formula & space group & functional & remark & result \\
\hline
Co5 Nd1 P3 & No. 62 & r2SCAN & - & total mag. moment w/o 4f contribution 0.00 μB per formula unit \\
Pu1 Rb2 S6 Tb2 & No. 12 & r²SCAN+rVV10 & - & total mag. moment w/o 4f contribution 0.00 μB per formula unit \\
Cu3 Fe4 O12 Pr1 & No. 204 & r²SCAN+U & - & total mag. moment w/o 4f contribution 0.00 μB per formula unit \\
Si1 Tb1 Ti1 & No. 129 & r2SCAN & - & total mag. moment w/o 4f contribution 0.21 μB per formula unit; non-4f contribution to the magnetisation 0.039 T; P(E$_{F}$) in % without 4f magnetic moments 19 \\
Dy3 Pa1 S8 Tl3 & No. 166 & r²SCAN+rVV10 & - & total mag. moment w/o 4f contribution 1 μB per formula unit; non-4f contribution to the magnetisation 0.028 T \\
Fe2 Ge3 Tm3 & No. 63 & r2SCAN & - & total mag. moment w/o 4f contribution 0.37 μB per formula unit; non-4f contribution to the magnetisation 0.028 T; P(E$_{F}$) in % without 4f magnetic moments 10 \\
Fe4 Nd1 Sb12 & No. 204 & r2SCAN & - & total mag. moment w/o 4f contribution 0.00 μB per formula unit \\
Ge1 Nd1 Sc1 & No. 139 & r2SCAN & - & total mag. moment w/o 4f contribution 1 μB per formula unit; non-4f contribution to the magnetisation 0.16 T; P(E$_{F}$) in % without 4f magnetic moments 48 \\
Nd1 Sb1 Sc1 & No. 139 & r²SCAN+rVV10 & - & total mag. moment w/o 4f contribution 0.00 μB per formula unit \\
Dy1 Rb4 S8 U3 & No. 166 & r²SCAN+rVV10 & 4f levels left out & total mag. moment w/o 4f contribution 9 μB per formula unit; non-4f contribution to the magnetisation 0.23 T; P(E$_{F}$) in % without 4f magnetic moments 100 \\